Computed values

FeSb₂F₈ [#2] was studied in r2SCAN+U+rVV10, where its isochoric specific heat at 298 K equals 0.529 J/(g K).